r2SCAN+rVV10 gives tetragonal Zr3Ge (100) deposited on orthorhombic PdS2 (001) a closest atomic contact across the interface of 2.42 Å and a dipole-induced potential shift at the interface of -1.33 eV.
r2SCAN+rVV10 gives Fm-3m TbAs(100) on I4mm BaSrTi2O6(110) [perovskite (100)] a closest atomic contact across the interface of 2.41 Å and a dipole-induced potential shift at the interface of -0.207 eV.
r2SCAN+rVV10 gives orthorhombic V2B3 (010) deposited on rhombohedral NiS (10-11), lattice match 3 a closest atomic contact across the interface of 2.00 Å.
r2SCAN+rVV10 predicts that I4/mmm MoSi2(001) on Pmn21 Cu2HgSiSe4(010) has a closest atomic contact across the interface of 2.25 Å and a dipole-induced potential shift at the interface of 0.169 eV.
r2SCAN+rVV10 gives trigonal SiO2 (10-10) deposited on palmierite-type Sr3V2O8 (0001) a closest atomic contact across the interface of 1.67 Å and a dipole-induced potential shift at the interface of 4.90 eV.
r2SCAN+rVV10 predicts that Cmcm ZrSi2(021) on Pnma YCuS2(100) has a closest atomic contact across the interface of 2.20 Å and a dipole-induced potential shift at the interface of 0.659 eV.
r2SCAN+rVV10 predicts that fcc Cu (111) deposited on cubic C (111) has a closest atomic contact across the interface of 2.03 Å.
r2SCAN+rVV10 predicts that Fm-3m ErSb(100) on Amm2 BaTiO3(100) has a closest atomic contact across the interface of 2.10 Å and a dipole-induced potential shift at the interface of -0.03 eV.
r2SCAN+rVV10 predicts that tetragonal ZrSiSe (001) deposited on tetragonal ZnSnAs2 (100) has a closest atomic contact across the interface of 2.46 Å and a dipole-induced potential shift at the interface of 0.540 eV.
r2SCAN+rVV10 gives orthorhombic BaTiO3 (010) deposited on cubic Sc4C3 (110) a closest atomic contact across the interface of 1.92 Å.
r2SCAN+rVV10 predicts that tetragonal NbAs (101) deposited on skutterudite IrSb3 (110) has a closest atomic contact across the interface of 2.43 Å.
r2SCAN+rVV10 predicts that cubic TiC (100) deposited on tetragonal PrOBr (001) has a closest atomic contact across the interface of 3.34 Å and a dipole-induced potential shift at the interface of 0.21 eV.
r2SCAN+rVV10 predicts that Pnnm NiSb2(101) on Fm-3m RbF(100) has a closest atomic contact across the interface of 3.69 Å and a dipole-induced potential shift at the interface of 0.42 eV.
r2SCAN+rVV10 predicts that tetragonal MoO2 (100) deposited on cubic CdSe (110) has a closest atomic contact across the interface of 2.19 Å and a dipole-induced potential shift at the interface of -0.190 eV.
r2SCAN+rVV10 predicts that cubic Ti2C (100) deposited on hexagonal LaSeF (10-10) has a closest atomic contact across the interface of 2.05 Å and a dipole-induced potential shift at the interface of 1.24 eV.
r2SCAN+rVV10 predicts that rutile IrO2 (101) deposited on chalcopyrite MgGeAs2 (101) has a closest atomic contact across the interface of 1.86 Å and a dipole-induced potential shift at the interface of 1.27 eV.
r2SCAN+rVV10 gives cubic C (110) deposited on cubic Ge (111), lattice match 3 a closest atomic contact across the interface of 1.99 Å.
r2SCAN+rVV10 gives Pm-3m HfRu(110) on Fddd Sc2Se3(001) a closest atomic contact across the interface of 2.63 Å and a dipole-induced potential shift at the interface of 0.15 eV.
r2SCAN+rVV10 gives hexagonal C (0001) deposited on chalcopyrite AgInTe2 (110) a closest atomic contact across the interface of 3.61 Å and a dipole-induced potential shift at the interface of -0.17 eV.
r2SCAN+rVV10 predicts that P6222 NbSi2(0001) on Cmce KO(111) has a closest atomic contact across the interface of 1.80 Å and a dipole-induced potential shift at the interface of 2.53 eV.
r2SCAN+rVV10 gives cubic TiN (100) deposited on tetragonal Ba2ZnN2 (001) a closest atomic contact across the interface of 1.89 Å.
r2SCAN+rVV10 predicts that trigonal GeO2 (01-11) deposited on cubic In2O3 (100), lattice match 2 has a closest atomic contact across the interface of 1.70 Å.
r2SCAN+rVV10 predicts that tetragonal TiSb2 (110) deposited on hexagonal InN (11-20) has a closest atomic contact across the interface of 1.79 Å and a dipole-induced potential shift at the interface of 0.48 eV.
r2SCAN+rVV10 predicts that hexagonal TiB2 (10-12) deposited on rhombohedral NaTlO2 (10-14) has a closest atomic contact across the interface of 1.84 Å and a dipole-induced potential shift at the interface of -0.383 eV.
r2SCAN+rVV10 predicts that P213 RhSi(100) on P63mc GaN(10-10) has a closest atomic contact across the interface of 1.80 Å and a dipole-induced potential shift at the interface of 0.322 eV.
r2SCAN+rVV10 predicts that cubic ThN (100) deposited on tetragonal Ba3TiS5 (001) has a closest atomic contact across the interface of 2.90 Å and a dipole-induced potential shift at the interface of -1.21 eV.